A hydrogen self-interstitial in KZrHP2O8 (P2/c, monoclinic) (in the growth that favours it most) was studied in r²SCAN with HSE06 band edges, where its formation energy ΔEf with the Fermi level at the center of the bandgap equals 0.67 eV.

Within r²SCAN+rVV10 with HSE06 band edges, a tellurium vacancy defect in Ba2GeTe2Se2 (P21/m, monoclinic) (site 2e at 0.61 0.25 0.91, in the growth that favours it most) (remark: further charges may be stable) is found to have a formation energy ΔEf with the Fermi level at the center of the bandgap of 1.03 eV.

A substitutional antimony impurity at the tellurium site in α-TeO2 (in the growth that favours it most) was studied in r²SCAN with HSE06 band edges, where its formation energy ΔEf with the Fermi level at the center of the bandgap equals 0.54 eV.

Within r²SCAN with HSE06 band edges, Mg on Ca's site in Ca4P6O19 (P-1) (site 2i at 0.03 0.18 0.15, in the growth that favours it most) is found to have a formation energy ΔEf with the Fermi level at the center of the bandgap of 0.49 eV.

A palladium antisite on the barium site in PdBaTeO6 (P312, trigonal) (in equilibrium with the phases into which the crystal would decompose) was studied in r²SCAN with HSE06 band edges (remark: further charges may be stable), where its formation energy ΔEf with the Fermi level at the center of the bandgap equals 2.68 eV.

Within r²SCAN+rVV10 with HSE06 band edges, C on As's site in Sr3AlAs3 (Cmce) (site 8f at 0 0.21 0.4, in the growth that favours it most) is found to have a formation energy ΔEf with the Fermi level at the center of the bandgap of 1.77 eV.

Within r²SCAN with HSE06 band edges, a germanium vacancy defect in Pb3GeO5 (P21, monoclinic) (in the growth that favours it most) is found to have a formation energy ΔEf with the Fermi level at the center of the bandgap of 3.23 eV.

Within r²SCAN with HSE06 band edges, Li on Mg's site in Ba4MgSi2N6 (Fddd) (in the growth that favours it most) is found to have a formation energy ΔEf with the Fermi level at the center of the bandgap of 0.48 eV.

Within r²SCAN+rVV10 with HSE06 band edges, a hydrogen interstitial defect in Zn4Te3Se (P-43m, cubic) (in the growth that favours it most) is found to have a formation energy ΔEf with the Fermi level at the center of the bandgap of 2.12 eV.

A magnesium self-interstitial in bridgmanite (MgSiO3) (in the growth that favours it most) was studied in r²SCAN with HSE06 band edges (remark: further charges may be stable), where its formation energy ΔEf with the Fermi level at the center of the bandgap equals 6.68 eV.

An antimony antisite on the yttrium site in YSbSe3 (P21/m, monoclinic) (in the growth that favours it most) was studied in r²SCAN+rVV10 with HSE06 band edges (remark: further charges may be stable), where its formation energy ΔEf with the Fermi level at the center of the bandgap equals 0.01 eV.

Within r²SCAN with HSE06 band edges, a gallium antisite on the indium site in chalcopyrite GaInP2 (in the growth that favours it most) is found to have a formation energy ΔEf with the Fermi level at the center of the bandgap of 0.11 eV.

A substitutional aluminum impurity at the tin site in chalcopyrite SnCdAs2 (in the growth that favours it most) was studied in r²SCAN+rVV10 with HSE06 band edges, where its formation energy ΔEf with the Fermi level at the center of the bandgap equals 0.41 eV.

Within r²SCAN with HSE06 band edges, a substitutional germanium impurity at the arsenic site in Ga2CaAs2 (P63/mmc, hexagonal) (in the growth that favours it most) is found to have a formation energy ΔEf with the Fermi level at the center of the bandgap of -0.30 eV.

A substitutional tin impurity at the indium site in In2Se3 (Imm2, orthorhombic) (in the growth that favours it most) was studied in r²SCAN+rVV10 with HSE06 band edges (remark: further charges may be stable), where its formation energy ΔEf with the Fermi level at the center of the bandgap equals 0.48 eV.

Within r²SCAN with HSE06 band edges, a lanthanum antisite on the copper site in Cu3La3Sb4 (I-43d, cubic) (in the growth that favours it most) (remark: further charges may be stable) is found to have a formation energy ΔEf with the Fermi level at the center of the bandgap of 5.30 eV.

A hydrogen interstitial defect in perovskite ZrBaS3 (Pnma, orthorhombic) (in the growth that favours it most) was studied in r²SCAN+rVV10 with HSE06 band edges, where its formation energy ΔEf with the Fermi level at the center of the bandgap equals 0.64 eV.

A hydrogen interstitial defect in tetragonal MoMgSr2O6 (in the growth that favours it most) was studied in r²SCAN with HSE06 band edges (remark: further charges may be stable), where its formation energy ΔEf with the Fermi level at the center of the bandgap equals 0.13 eV.

Within r²SCAN with HSE06 band edges, a substitutional lanthanum impurity at the calcium site in Co2CaO4 (Pnma, orthorhombic) (in the growth that favours it most) (remark: further charges may be stable) is found to have a formation energy ΔEf with the Fermi level at the center of the bandgap of 1.34 eV.

Al on Mg's site in La2MgNiO6 (R-3) (in the growth that favours it most) was studied in r²SCAN with HSE06 band edges (remark: further charges may be stable), where its formation energy ΔEf with the Fermi level at the center of the bandgap equals 0.20 eV.

Sb on Se's site in γ-GaSe (R3m) (site 3a at 0 0 0.29, in the growth that favours it most) was studied in r²SCAN+rVV10 with HSE06 band edges, where its formation energy ΔEf with the Fermi level at the center of the bandgap equals 0.67 eV.

A substitutional magnesium impurity at the indium site in wurtzite InP (in the growth that favours it most) was studied in r²SCAN+rVV10 with HSE06 band edges, where its formation energy ΔEf with the Fermi level at the center of the bandgap equals 0.43 eV.

Within r²SCAN with HSE06 band edges, a silicon vacancy defect in CuY3SiS7 (P63, hexagonal) (in the growth that favours it most) (remark: further charges may be stable) is found to have a formation energy ΔEf with the Fermi level at the center of the bandgap of 2.24 eV.

La on Sr's site in Sr5CaAl2O8F2 (Fmm2) (site 8d at 0.17 0 0.34, in the growth that favours it most) was studied in r²SCAN with HSE06 band edges (remark: further charges may be stable), where its formation energy ΔEf with the Fermi level at the center of the bandgap equals -0.36 eV.

Within r²SCAN with HSE06 band edges, an oxygen self-interstitial in VAlO4 (P-1, triclinic) (in the growth that favours it most) is found to have a formation energy ΔEf with the Fermi level at the center of the bandgap of 2.58 eV.

Within r²SCAN with HSE06 band edges, a substitutional oxygen impurity at the tellurium site in zincblende BeTe (in the growth that favours it most) is found to have a formation energy ΔEf with the Fermi level at the center of the bandgap of 3.92 eV.

A ruthenium vacancy defect in RuSi4P4 (P1, triclinic) (in the growth that favours it most) was studied in r²SCAN with HSE06 band edges, where its formation energy ΔEf with the Fermi level at the center of the bandgap equals 2.67 eV.

Within r²SCAN with HSE06 band edges, a substitutional terbium impurity at the calcium site in scheelite-type MoCaO4 (in the growth that favours it most) (remark: further charges may be stable) is found to have a formation energy ΔEf with the Fermi level at the center of the bandgap of -1.28 eV.

Within r²SCAN with HSE06 band edges, an arsenic vacancy defect in Zn2Si2SbAs3 (C2, monoclinic) (site 4c at 0.25 0.27 0.74, in the growth that favours it most) (remark: further charges may be stable) is found to have a formation energy ΔEf with the Fermi level at the center of the bandgap of 2.11 eV.

Within r²SCAN+rVV10 with HSE06 band edges, a magnesium vacancy defect in ZnMgSe2 (Cm, monoclinic) (site 2a at 0 0 0, in the growth that favours it most) is found to have a formation energy ΔEf with the Fermi level at the center of the bandgap of 1.43 eV.

Within r²SCAN+rVV10 with HSE06 band edges, a magnesium antisite on the zinc site in ZnCd2MgTe4 (I-4, tetragonal) (in the growth that favours it most) is found to have a formation energy ΔEf with the Fermi level at the center of the bandgap of -0.02 eV.

Within r²SCAN with HSE06 band edges, a hydrogen interstitial defect in AgCaSb (Pnma, orthorhombic) (in the growth that favours it most) is found to have a formation energy ΔEf with the Fermi level at the center of the bandgap of 1.20 eV.